[SevenNet-0 (machine-learned potential)] Co3Fe2Ni4 (No. 12): V/N = 11.0 Å3/atom
[HSE06+SOC] magnesium tin nitride (MgSnN2) (No. 122), holes: Seebeck coefficient at 300 K and a carrier concentration of 1e+18 cm⁻³ = 671 uV/K, Seebeck coefficient at 300 K and a carrier concentration of 1e+19 cm⁻³ = 474 uV/K, Seebeck coefficient at 300 K and a carrier concentration of 1e+20 cm⁻³ = 280 uV/K, Seebeck coefficient at 300 K and a carrier concentration of 1e+21 cm⁻³ = 110 uV/K
[r2SCAN with HSE06 band edges] Al2Ge2O7 (C2/c), Cl on O's site, site 4e at 0 0.67 0.25: number of unpaired electrons in the +1 charge state = 0.00, number of unpaired electrons in the 0 charge state = 1, number of unpaired electrons in the -1 charge state = 0.00
[r2SCAN meta-GGA] Co8HfMg3 (No. 160): Fermi-level DOS projected onto Hf 5d orbitals (per eV per Hf atom) = 0.57, Fermi-level DOS projected onto Co 3d orbitals (per eV per Co atom) = 1.01